With PBEsol, we obtain for Pb2BiScBa2O9 (Cmmm) (same cell size and shape as Ba2ScBiTi2O9) a mean electron effective mass of 0.45 m_e.
Calculations on orthorhombic potassium strontium bromide (K<sub>2</sub>SrBr<sub>4</sub>) (Pbam, no. 55) with r²SCAN+rVV10 yield a mean electron effective mass of 0.40 m_e.
With r2SCAN, we obtain for NaInRuH6 (P312) a mean electron effective mass of 0.63 m_e.
Calculations on Tl2CaF4 (I4/mmm) with EV93 yield a mean electron effective mass of 0.56 m_e.
With r2SCAN, we obtain for monoclinic palladium platinum fluoride (PdPtF<sub>6</sub>) (P2<sub>1</sub>/c, no. 14) a mean electron effective mass of 3.00 m_e.
With PBEsol, we obtain for trigonal Rb<sub>2</sub>KAt<sub>3</sub> (P-3m1, no. 164) a mean electron effective mass of 0.26 m_e.
Calculations on rhombohedral rubidium actinium plutonium sulfide (Rb<sub>3</sub>Ac<sub>3</sub>PuS<sub>8</sub>) (R-3m, no. 166) with r²SCAN+rVV10 yield a mean electron effective mass of 19.00 m_e.
Calculations on Rb2NaUSe4 (P2/m) with r²SCAN+rVV10 yield a mean electron effective mass of 9.60 m_e.